First-principles data

According to Stillinger-Weber (force field), wurtzite mercury telluride (#186) has a cell volume V of 134.8 Å³, a number of atoms in the cell of 4 and a volume per atom of 33.70 Å³.
At the EAM (force field) level, Ag5Al7 (Amm2) (remark: doubtful: it relaxed to a cell whose proportions differ from the given one's by over 8%) shows a cell volume of 400.8 Å³, a number of formula units Z of 2 and a volume per atom of 16.70 Å³.
According to r2SCAN, TmPdGa (Pnma) has a cell volume (12 atoms) of 225.7 Å³.
According to MACE-MPA-0+D3(BJ) (machine-learned potential), AcAgOSe (#129) has a cell volume of 159.9 Å³ and a number of formula units Z of 2.
According to r2SCAN+rVV10, Mn2Ni (#139) has a unit-cell volume (Z = 2) of 77.28 Å³.
At the r2SCAN+rVV10 level, Sn3Br8 (P21/c) shows a volume of the conventional unit cell of 692.5 Å³, a number of formula units Z of 2 and a volume per atom of 31.48 Å³.
According to MACE-MPA-0 (machine-learned potential), hafnium carbide (HfC) (#160) has a volume of the unit cell (hexagonal axes, 42 atoms) of 661.9 Å³.
At the r2SCAN level, MgFeGaO4 (Imma) shows a cell volume V (Z = 4) of 296.2 Å³.